{"formula": "CsCaIBr2", "sg": "I4/mcm, #140", "xc": "DFT-HSE06", "calculated energy band gap [eV]": 5.59}
{"formula": "Nb2VIr", "sg": "P4_2/mmc, #131", "xc": "DFT-r2SCAN", "D(EF) [per eV per atom]": 0.68}
{"formula": "RbAl2F7", "sg": "P2/m, #10", "xc": "DFT-r2SCAN", "formation enthalpy [eV per atom]": -3.70}
{"formula": "CuAu8Ga2", "sg": "C2/m, #12", "xc": "DFT-r2SCAN", "optical reflectivity R at 450 nm [%]": 53, "optical reflectivity R at 550 nm [%]": 63, "optical reflectivity R at 633 nm [%]": 69, "optical reflectivity R at 650 nm [%]": 69}
{"formula": "La6ZrO12", "sg": "R-3", "xc": "DFT-r2SCAN", "(ρλ)_max (worst transport axis) [×10⁻¹⁶ Ω m²]": 143, "spin polarisation of the current [%]": -100}
{"formula": "Sr2RuGa6", "sg": "P-3m1, #164", "xc": "DFT-r2SCAN", "remark": "metallic, and in good metals electrons carry most of the heat", "ratio of bulk to shear moduli (K/G)": 2.17, "longitudinal sound velocity vL [km/s]": 3.85, "shear-wave speed cs [km/s]": 2.06, "average sound velocity [km/s]": 2.30, "Debye temperature [K]": 251, "lower limit of lattice thermal conductivity [W/mK]": 0.59}
{"formula": "YCoIr2Ga4", "sg": "R-3m, #166", "xc": "DFT-r2SCAN", "elastic shear modulus [GPa]": 53.2, "elastic modulus [GPa]": 141, "Poisson's coefficient ν": 0.32, "density [g/cm^3]": 10.5, "bulk modulus under hydrostatic loading [GPa]": 128, "universal anisotropy": 2.4}
{"formula": "Ba3YRhO6", "sg": "R-3c, #167", "xc": "DFT-r2SCAN", "remark": "without LO-TO splitting", "highest phonon wavenumber at q = 0 (without LO–TO splitting) [cm^-1]": 546}